Crystal	Space group	Method	Magnetic moment on the ytterbium atom [Bohr magnetons]
NaYbGeO4	Pnma	r2SCAN	0.95